Computed values

We ran r2SCAN on CaRuIrGa$_{2}$ (P4/nmm) and found that its absorption cross section per particle volume (C$_{abs}$/V) for a small sphere immersed in water, 400 to 700 nm is 17 μm²/μm³ and its absorption cross section per particle volume (C$_{abs}$/V) for a small sphere immersed in water, 700 to 1350 nm is 4.1 μm²/μm³.
We ran r2SCAN on YHf$_{2}$P$_{3}$ (Immm) and found that its reflectance dip wavelength is 610 nm and its reflectivity at the dip is 29 %.